Simulation summary

Crystal & Space group & measured & Theory & Result \\
\hline
Y$_6$ZnIn$_2$ & P-62m & - & r2SCAN & shear modulus μ 33.9 GPa; Young's modulus of elasticity 84.5 GPa; negative ratio of transverse to axial strain 0.25; density 5.35 g/cm3; bulk modulus −V(∂P/∂V) 55.5 GPa; universal elastic anisotropy index 0.36 \\
Ca$_6$In$_2$NS & Fm-3m & - & r2SCAN+rVV10 & shear modulus μ 35.2 GPa; Young's modulus of elasticity 84.0 GPa; negative ratio of transverse to axial strain 0.19; density 3.21 g/cm3; bulk modulus −V(∂P/∂V) 45.9 GPa; universal elastic anisotropy index 0.10 \\
Sc$_3$SiS$_2$ & Cmcm & - & r2SCAN & shear modulus μ 62 GPa; Young's modulus of elasticity 156 GPa \\
Ti2TcPd5 & Pmmm & - & r2SCAN & shear modulus μ 89 GPa; Young's modulus of elasticity 233 GPa \\
Rh(SO$_4$)F & P-1 & - & r2SCAN & shear modulus μ 41.0 GPa; Young's modulus of elasticity 102 GPa; negative ratio of transverse to axial strain 0.25; density 4.43 g/cm3; bulk modulus −V(∂P/∂V) 62.5 GPa; universal elastic anisotropy index 1.7 \\
Ti$_4$NiSb$_2$ & I4/mcm & - & r2SCAN & shear modulus μ 59.8 GPa; Young's modulus of elasticity 149 GPa; negative ratio of transverse to axial strain 0.24; density 6.33 g/cm3; bulk modulus −V(∂P/∂V) 95.5 GPa; universal elastic anisotropy index 0.05 \\
BaPd$_2$P$_2$ & P4/mmm & - & r2SCAN & shear modulus μ 33.0 GPa; Young's modulus of elasticity 85.0 GPa; negative ratio of transverse to axial strain 0.29; density 6.53 g/cm3; bulk modulus −V(∂P/∂V) 65.0 GPa; universal elastic anisotropy index 0.79 \\
Pb$_3$MgSe$_2$S$_2$ & I4/mmm & - & r2SCAN+rVV10 & shear modulus μ 30 GPa; Young's modulus of elasticity 77 GPa \\
MnFe$_3$N$_4$ & P-43m & - & r2SCAN & shear modulus μ 54 GPa; Young's modulus of elasticity 145 GPa \\
Cu$_3$CdO$_4$ & Pm-3n & - & r2SCAN+U & shear modulus μ 52 GPa; Young's modulus of elasticity 143 GPa \\
Ti$_2$Pd$_9$Zn & P4/mmm & - & r2SCAN & shear modulus μ 68.9 GPa; Young's modulus of elasticity 184 GPa; negative ratio of transverse to axial strain 0.33; density 10.5 g/cm3; bulk modulus −V(∂P/∂V) 183 GPa; universal elastic anisotropy index 1.2 \\
CaV$_2$O$_6$ & C2/m & - & r2SCAN & shear modulus μ 29 GPa; Young's modulus of elasticity 68 GPa \\
Ti$_7$Mo$_2$C$_6$Sb$_2$ & C2/m & - & r2SCAN & shear modulus μ 99 GPa; Young's modulus of elasticity 247 GPa \\
Sr$_2$GeSe$_4$ & Ama2 & density = 4.66 g/cm³ (orthorhombic, calculated from lattice parameters) & r2SCAN+rVV10 & shear modulus μ 17.7 GPa; Young's modulus of elasticity 45.2 GPa; negative ratio of transverse to axial strain 0.28; density 4.66 g/cm3; bulk modulus −V(∂P/∂V) 33.0 GPa; universal elastic anisotropy index 0.17 \\
MnTa$_4$C$_2$S$_4$ & P2/m & - & r2SCAN & shear modulus μ 76.6 GPa; Young's modulus of elasticity 190 GPa; negative ratio of transverse to axial strain 0.24; density 9.15 g/cm3; bulk modulus −V(∂P/∂V) 121 GPa; universal elastic anisotropy index 0.37 \\
BaSn2Bi & Cmcm & - & r2SCAN+rVV10 & shear modulus μ 12.4 GPa; Young's modulus of elasticity 33.2 GPa; negative ratio of transverse to axial strain 0.34; density 7.05 g/cm3; bulk modulus −V(∂P/∂V) 33.6 GPa; universal elastic anisotropy index 3.2 \\
CaZn$_3$Al & I4mm & - & r2SCAN & shear modulus μ 26.5 GPa; Young's modulus of elasticity 69.5 GPa; negative ratio of transverse to axial strain 0.31; density 4.59 g/cm3; bulk modulus −V(∂P/∂V) 61.6 GPa; universal elastic anisotropy index 0.30 \\
YInF6 & Fm-3m & - & r2SCAN & shear modulus μ 33.2 GPa; Young's modulus of elasticity 88.2 GPa; negative ratio of transverse to axial strain 0.33; density 3.45 g/cm3; bulk modulus −V(∂P/∂V) 86.3 GPa; universal elastic anisotropy index 8.0 \\
LaMgNi8B2 & P6/mmm & - & r2SCAN & shear modulus μ 73.5 GPa; Young's modulus of elasticity 191 GPa; negative ratio of transverse to axial strain 0.30; density 7.50 g/cm3; bulk modulus −V(∂P/∂V) 161 GPa; universal elastic anisotropy index 0.17 \\
Fe5SiB2 & I4/mcm & - & r2SCAN & shear modulus μ 126 GPa; Young's modulus of elasticity 314 GPa; negative ratio of transverse to axial strain 0.24; density 6.91 g/cm3; bulk modulus −V(∂P/∂V) 204 GPa; universal elastic anisotropy index 0.22 \\
La3Y3ScSe8 & R-3m & - & r2SCAN+rVV10 & shear modulus μ 38.6 GPa; Young's modulus of elasticity 98.0 GPa; negative ratio of transverse to axial strain 0.27; density 5.62 g/cm3; bulk modulus −V(∂P/∂V) 70.9 GPa; universal elastic anisotropy index 1.9 \\
SrCaSnSiO$_4$I$_2$ & P-1 & - & r2SCAN & shear modulus μ 13 GPa; Young's modulus of elasticity 33 GPa \\
InIrO$_4$ & I4$_1$md & - & r2SCAN & shear modulus μ 64.2 GPa; Young's modulus of elasticity 174 GPa; negative ratio of transverse to axial strain 0.36; density 8.72 g/cm3; bulk modulus −V(∂P/∂V) 203 GPa \\
Sr3Ag2Au9 & Immm & - & r2SCAN & shear modulus μ 21.0 GPa; Young's modulus of elasticity 58.0 GPa; negative ratio of transverse to axial strain 0.38; density 11.9 g/cm3; bulk modulus −V(∂P/∂V) 79.1 GPa; universal elastic anisotropy index 0.44 \\
MgRhAg & P3m1 & - & r2SCAN & shear modulus μ 39.9 GPa; Young's modulus of elasticity 108 GPa; negative ratio of transverse to axial strain 0.35; density 8.29 g/cm3; bulk modulus −V(∂P/∂V) 121 GPa; universal elastic anisotropy index 4.1 \\
Na$_4$MgF$_6$ & R-3c & - & r2SCAN & shear modulus μ 22 GPa; Young's modulus of elasticity 57 GPa \\
La$_3$Rh$_2$PtIn$_3$ & P-62m & - & r2SCAN & shear modulus μ 29.4 GPa; Young's modulus of elasticity 79.8 GPa; negative ratio of transverse to axial strain 0.36; density 9.13 g/cm3; bulk modulus −V(∂P/∂V) 92.1 GPa; universal elastic anisotropy index 0.36 \\
Y$_5$IrIn$_4$ & P4/mmm & - & r2SCAN & shear modulus μ 28.8 GPa; Young's modulus of elasticity 75.9 GPa; negative ratio of transverse to axial strain 0.32; density 7.23 g/cm3; bulk modulus −V(∂P/∂V) 69.6 GPa; universal elastic anisotropy index 2.0 \\
Rh$_7$B$_3$ & P6$_3$mc & - & r2SCAN & shear modulus μ 69 GPa; Young's modulus of elasticity 190 GPa \\
ScMg$_2$Cu & I4/mmm & - & r2SCAN & shear modulus μ 32 GPa; Young's modulus of elasticity 80 GPa \\
Ti$_4$GaP & P4/mcc & - & r2SCAN & shear modulus μ 98.9 GPa; Young's modulus of elasticity 241 GPa; negative ratio of transverse to axial strain 0.22; density 5.24 g/cm3; bulk modulus −V(∂P/∂V) 143 GPa; universal elastic anisotropy index 0.20 \\
Am2Ge2O7 & Fd-3m & - & r2SCAN & shear modulus μ 102 GPa; Young's modulus of elasticity 263 GPa; negative ratio of transverse to axial strain 0.28; density 9.57 g/cm3; bulk modulus −V(∂P/∂V) 202 GPa; universal elastic anisotropy index 0.02 \\